Simulation summary

[DFT (r2SCAN)] Re2Co2BeSi (C2/m): unit cell volume (Z = 2) = 132.2 Å³
[PET-OMat-S (machine-learned potential)] tetragonal CaMgW2O8 (I-4): cell volume V (Z = 2) = 299.3 Å³, volume per atom = 12.47 Å³
[MACE-MPA-0 (machine-learned potential)] tetragonal CoCuAl2 (P4mm): volume of the conventional unit cell = 51.23 Å³, number of atoms in the cell = 4
[BEEF-vdW] Pb4Sn4SeS5Te2 (Fmm2): cell volume = 1923 Å³, number of formula units Z = 4
[r²SCAN+D4] rock-salt potassium fluoride: cell volume (8 atoms) = 149.4 Å³
[AM05] TiGeO4 (P-421m): unit cell volume (12 atoms) = 120.8 Å³
[HISS] orthorhombic Fe2Zn2OS3 (C222): volume of the unit cell = 283.2 Å³, number of atoms in the cell = 16
[DFT (r2SCAN)] orthorhombic GaAlNSb (Pmm2): cell volume V (4 atoms) = 73.46 Å³
[DFT (r2SCAN)] LaSi2NbO8 (I-4m2): volume of the conventional unit cell (Z = 2) = 284.9 Å³
[PET-MAD-S 1.6+D3(BJ) (machine-learned potential)] trigonal Cs3CdPb2F9 (P-3m1): unit cell volume = 308.4 Å³, number of atoms in the cell = 15
[DFT (r2SCAN)] D019 Co3Pt (P63/mmc): unit cell volume = 95.96 Å³, number of formula units Z = 2
[DFT (r2SCAN)] monoclinic Ca3Au8Al3 (C2/m): volume of the unit cell (Z = 2) = 563.4 Å³
[DFT (r2SCAN)] rhombohedral Hf6ON (R-3): volume of the unit cell (hexagonal axes, 24 atoms) = 414.0 Å³
[hybrid DFT (HSE06)] trigonal LaHfBiO6 (P312): volume of the conventional unit cell = 134.9 Å³, number of atoms in the cell = 9
[DFT (PBEsol)] In5Al2GaTe8 (C2): unit-cell volume (32 atoms) = 945.5 Å³
[DFT (PBEsol)] hexagonal zinc sulfide (ZnS) (P6_3mc): cell volume = 615.4 Å³, number of formula units Z = 16
[hybrid DFT (HSE06)] orthorhombic TaTiMo2P4 (Pmm2): unit cell volume = 117.2 Å³, number of formula units Z = 1, volume per atom = 14.65 Å³
[PET-MAD-S 1.6 (machine-learned potential)] cubic LiScRhPt (F-43m): unit cell volume = 237.6 Å³, number of formula units Z = 4
[r²SCAN+rVV10] monoclinic La6As3P2O (C2/m): cell volume V (Z = 2) = 640.3 Å³
[DFT (PBEsol)] monoclinic Pb3ZrHfSnO9 (Cm): unit-cell volume = 425.2 Å³, number of formula units Z = 2
[DFT (r2SCAN)] AlB2-type CrB2 (P6/mmm): cell volume (Z = 1) = 23.46 Å³, volume per atom = 7.820 Å³
[DFT (r2SCAN)] scheelite-type lead tungstate (I4_1/a): volume of the unit cell (Z = 4) = 361.4 Å³
[PET-OMat-S (machine-learned potential)] TaNbVN3 (P-6): unit cell volume = 65.45 Å³, number of atoms in the cell = 6
[r²SCAN+rVV10] monoclinic Rb2Pb2Te3 (C2/c): volume of the unit cell (28 atoms) = 1132 Å³, volume per atom = 40.43 Å³